DFT results

Task: estimate the rev-vdW-DF2 result for trigonal VZr2Se6 (P-3m1) (remark: another spin order may be lower).
Answer: net moment per formula unit 1.10 μB

Q: What does r²SCAN+rVV10 give for triclinic Pb2AuI7 (P-1)?
A: The net moment per formula unit is 0.00 μB.

Q: What does r2SCAN give for VMn2Co (Fm-3m) (remark: doubtful)?
A: The net moment per formula unit is 4.84 μB.

Q: What does PBE give for Mn5Si3-type Y5Si3?
A: The net moment per formula unit is 0.00 μB.

Q: What does r2SCAN give for monoclinic CoFe2Se4 (C2/m)?
A: The net moment per formula unit is 0.00 μB.

Task: estimate the r²SCAN+rVV10 result for triclinic AgClF2 (P-1).
Answer: net moment per formula unit 0.00 μB

Task: estimate the WC result for tetragonal SrCuCrAs2 (I-4m2).
Answer: net moment per formula unit 3.0 μB

Task: estimate the r2SCAN result for MoF3 (P4/mmm).
Answer: net moment per formula unit 0.00 μB